Simulation summary

formula & symmetry & system & functional & remark & result \\
\hline
Cd₄MgSe₅ & I4̄m2 & - & DFT-PBEsol & - & lowest optical-branch frequency at the BZ center (negative for an imaginary mode) 34.15 1/cm \\
TiNbRu6 & P4/mmm & - & PET-MAD-S 1.6 (machine-learned potential) & - & lowest optical-branch frequency at the BZ center (negative for an imaginary mode) 118.4 1/cm \\
BaAgSi₂P₃ & P2₁/m & - & DFT-r2SCAN & - & lowest optical-branch frequency at the BZ center (negative for an imaginary mode) 43.04 1/cm; one-third of the trace of the high-frequency dielectric tensor 9.087; mean long-wavelength refractive index 3.014 \\
CuAl2-type In₂Cu & - & - & HISS & - & lowest optical-branch frequency at the BZ center (negative for an imaginary mode) 69.75 1/cm \\
Y₃SbSe₂ & Immm & - & DFT-r2SCAN & - & lowest optical-branch frequency at the BZ center (negative for an imaginary mode) 70.46 1/cm \\
Tl₂SnZn₂Te₄ & C2/m & - & PET-OMAD-S (machine-learned potential) & - & lowest optical-branch frequency at the BZ center (negative for an imaginary mode) 32.34 1/cm \\
VIr2Zn & P4/mmm & -2% biaxial strain in the (001) plane & PET-OMat-S (machine-learned potential) & - & lowest optical-branch frequency at the BZ center (negative for an imaginary mode) 79.13 1/cm \\
Ta₂CuPdAl₂ & C2/m & - & EAM (force field) & doubtful: it relaxed to a cell whose proportions differ from the given one's by over 8% & lowest optical-branch frequency at the BZ center (negative for an imaginary mode) -61.62 1/cm \\